First-principles data

| Compound | Space group | Theory | Remark | Total spin moment per formula unit [μB] |
|---|---|---|---|---|
| KCa2La2Fe2TiSbO12 | #4 | r²SCAN | - | 0.00 |
| Ba3Si2O7 | C2/c | r²SCAN | - | 0.00 |
| Rb2MgSnCl6 | #4 | r²SCAN+rVV10 | - | 0.00 |
| Mn2ClI5 | Amm2 | vdW-DF-cx | another spin order may be lower | 8.0 |
| Rb2InGaTe4 | #121 | r²SCAN+rVV10 | - | 0.00 |
| Be2MnF6 | I-42m | PBE | - | 0.00 |
| CsSmSiS4 | #19 | r²SCAN | 4f moments left out | 0.00 |
| Fe7Al4Ge6 | Im-3m | r²SCAN | - | 9.61 |
| Fe3AuN | #221 | r²SCAN | - | 8.14 |
| Ti6SiS14 | #148 | HSE06+D3 | - | 0.00 |
| TlBiF4 | #12 | r²SCAN+rVV10 | - | 0.00 |
| KBe2H5 | C2 | HSE06 | - | 0.00 |
| ZnSc6S4 | #63 | r²SCAN | - | 0.00 |
| Ni5V2O8F4 | P-1 | r²SCAN+rVV10 | - | 0.00 |
| MnCu3N | Pm-3m | r²SCAN | another spin order may be lower | 4.44 |
| Ni4TiSiO8 | #216 | HSE06 | another spin order may be lower | 8.00 |